First-principles data

* tetragonal CsLi2SbS4 (space group I-42m): r2SCAN+rVV10 unit-cell volume (16 atoms) 420.6 Å³